First-principles data

Crystal & Symmetry & Theory & Result \\
\hline
Sr2Pd2Au15 & R-3m, No. 166 & r²SCAN & unit cell volume (hexagonal axes) 1117 Å³; number of atoms in the cell 57 \\
LiMnO4 & Cmcm, No. 63 & r2SCAN+U & volume of the conventional unit cell (Z = 4) 285.1 Å³ \\
B2 RuAl & - & r²SCAN & unit cell volume (Z = 1) 26.67 Å³ \\
CoSi & P6_3/mmc, No. 194 & SevenNet-l3i5 (machine-learned potential) & volume of the unit cell 60.86 Å³; number of atoms in the cell 4; volume per atom 15.21 Å³ \\